First-principles data

We ran r²SCAN+U on Fe<sub>3</sub>AsO<sub>6</sub> (space group R3) and found that its magnetization allowing for noncollinear spins is 0.00 T and its net moment per magnetic atom from an unconstrained noncollinear calculation is 0.00 Bohr magnetons.